Simulation summary

According to r2SCAN+rVV10, P2Ra2S6 (space group #14) has a cell volume (20 atoms) of 525.4 Å³ and a volume per atom of 26.27 Å³.